Simulation summary

r²SCAN+rVV10 predicts that Hf$_{2}$OSe$_{3}$ (P2$_{1}$/m, no. 11) has a unit cell volume (Z = 2) of 280.6 Å³ and a volume per atom of 23.38 Å³.

LDA predicts that In (Im$\bar{3}$m, no. 229) has a conventional cell volume (2 atoms) of 49.76 Å³ and a volume per atom of 24.88 Å³.

PET-MAD-S 1.6 (machine-learned potential) predicts that Al$_{5}$InN$_{6}$ (C2/m, no. 12) has a unit cell volume (24 atoms) of 216.2 Å³.

PBEsol gives BaCrO$_{4}$ (I4$_{1}$/a, no. 88) a volume of the conventional unit cell of 370.1 Å³ and a number of atoms in the cell of 24.

r2SCAN gives Rh5BeAl4 (P4/mmm) a unit cell volume (Z = 1) of 126.8 Å³.

HSE06 gives Nb$_{11}$W (Immm, no. 71) a unit cell volume of 423.3 Å³ and a number of atoms in the cell of 24.

PBEsol gives LiGe$_{2}$N$_{3}$ (Cmc2$_{1}$, no. 36) a unit cell volume of 265.7 Å³ and a number of formula units Z of 4.

r2SCAN predicts that TiPt$_{2}$ (I4/mmm, no. 139) has a conventional cell volume (6 atoms) of 93.42 Å³.

PBE predicts that ZrVCo$_{6}$ (P6$_{3}$/mmc, no. 194) has a cell volume V of 193.3 Å³, a number of formula units Z of 2 and a volume per atom of 12.08 Å³.

r2SCAN gives CaZn2Bi2 (C2/m) a volume of the unit cell of 273.9 Å³ and a number of atoms in the cell of 10.

HSEsol gives skutterudite RhAs$_{3}$ a unit cell volume of 591.0 Å³ and a number of atoms in the cell of 32.

r2SCAN predicts that Al$_{2}$Si (P2$_{1}$/m, no. 11) has a unit-cell volume (72 atoms) of 1277 Å³.

MACE-MPA-0 (machine-learned potential) predicts that chalcopyrite CuGaTe$_{2}$ has a unit cell volume of 453.5 Å³ and a number of formula units Z of 4.

r2SCAN gives Ca$_{2}$SeF$_{2}$ (P$\bar{3}$m1, no. 164) a unit-cell volume of 92.13 Å³ and a number of formula units Z of 1.

r2SCAN predicts that Mg$_{2}$SnS$_{2}$Te (P3m1, no. 156) has a conventional cell volume (Z = 1) of 136.3 Å³.

r2SCAN predicts that Ba$_{2}$LaAg$_{6}$ (P6/mmm, no. 191) has a volume of the unit cell (Z = 1) of 250.1 Å³.

PBE predicts that InGaAlP$_{3}$ (P3m1, no. 156) has a conventional cell volume (Z = 1) of 135.8 Å³.

r2SCAN gives ScSnNbO$_{6}$ (Pbca, no. 61) a cell volume V (72 atoms) of 898.6 Å³.

r2SCAN predicts that FeNi4Zn (C2/m) has a unit-cell volume (Z = 2) of 133.2 Å³ and a volume per atom of 11.10 Å³.

r2SCAN gives MgFeSi₂Te₂ (#12) a unit cell volume of 242.6 Å³ and a number of atoms in the cell of 12.

vdW-DF-C09 predicts that KRb3Cl4F4 (Amm2) has a cell volume V of 562.0 Å³ and a number of formula units Z of 2.

r2SCAN gives Ba2Bi2O5 (P21/c) a volume of the conventional unit cell (18 atoms) of 339.3 Å³ and a volume per atom of 18.85 Å³.

MACE-MPA-0 (machine-learned potential) gives BaCa2MgO (P4/mmm) a cell volume V of 142.5 Å³ and a number of atoms in the cell of 5.

r2SCAN predicts that Co$_{13}$Ga$_{3}$ (Amm2, no. 38) has a unit cell volume of 363.2 Å³ and a number of formula units Z of 2.